Calculations on orthorhombic YCuSi2 (Cmcm, no. 63) with r2SCAN yield an atomic volume of 16.8 Å³ per atom.

Calculations on orthorhombic Y2RhAuIn4 (Amm2, no. 38) with r2SCAN yield a plasma energy ħω_p of 3.59 eV, an rms electron group velocity at EF of 5.47 ×10⁵ m/s, an interconnect figure of merit ρλ of 22.3 ×10⁻¹⁶ Ω m², a smallest principal plasma frequency of 2.66 eV, a highest plasma frequency ωp in any direction of 4.41 eV and a ρ × λ (best axis) of 15.0 ×10⁻¹⁶ Ω m².

Calculations on rhombohedral TiTaRuCo3 (R3m, no. 160) with HSE06 yield an E_form of 0.19 eV per atom.

Calculations on monoclinic MgZn2Cd3Se3Te3 (Cm, no. 8) with r2SCAN yield a mass per unit volume of 5.234 g/cc, an average nearest-neighbor distance of 2.621 angstrom, a lattice constant a of 7.529 angstrom, a b of 13.05 angstrom, a cell parameter along the c axis of 7.610 angstrom and an interaxial angle β in the conventional cell of 109.2 °.

With HSE06+SOC, we obtain for negative charge carriers (e⁻) in orthorhombic dicalcium stannide a Seebeck coefficient at 600 K and a carrier concentration of 1e+18 cm⁻³ of -268 μV/K, a Seebeck coefficient at 600 K and a carrier concentration of 1e+19 cm⁻³ of -370 μV/K, a Seebeck coefficient at 600 K and a carrier concentration of 1e+20 cm⁻³ of -200 μV/K and a Seebeck coefficient at 600 K and a carrier concentration of 1e+21 cm⁻³ of -74 μV/K.

With r2SCAN+rVV10, we obtain for tetragonal BaAg2BiAs (P4/nmm, no. 129) a Re(ε) at 633 nm of 9.5 and an imaginary part of the relative permittivity at 633 nm of 8.6.

Calculations on tetragonal HfNbRu2 (P4/mmm, no. 123) with r2SCAN yield a density of states at the Fermi energy including spin-orbit interaction of 0.83 per eV per atom and a cohesive energy with SOC of 6.67 eV per atom.

Calculations on monoclinic SrMoF7 (P2_1, no. 4) with r2SCAN+U and HSE06 yield a C44 of 29.9 GPa, a C55 of 31.8 GPa, a C66 of 30.0 GPa, a C15 of 5.1 GPa, a C25 of -4.7 GPa and a C35 of 12.5 GPa.